Computed values

We ran DFT (r2SCAN) on hexagonal NaSi2N3 (space group P61) and found that its epitaxial strain on GaN(0001) at the optimal symmetry-conserving lattice match is 0.1 %, its minimum matching area on GaN(0001) within 2% lattice mismatch is 26 Å², its misfit strain for the best simple symmetry-preserving match to GaN(0001) is 0.1 % and its epitaxial strain on GaN(0001) (best simple match) is 0.1 %.